Computed values

crystal  symmetry  system  functional  net spin moment [μ_B/atom]
CN2NbTi2  R3m  -  r2SCAN  0.00
FePt2 (001)  I4_1/amd  5.7 Å thin film  PBEsol  1.33
F2O10PbTa3TeTl  P2_12_12_1  -  r2SCAN  0.00
B2CaInO6  R-3  -  r2SCAN  0.10
Li2NbO3  Immm  -  r2SCAN+rVV10  0.00
La2AgIn  Fm-3m  -  r2SCAN  0.08
β′-gadolinium molybdate  -  -  r2SCAN  0.00
Sr4Ti4O11  Amm2  -  r2SCAN+U  0.10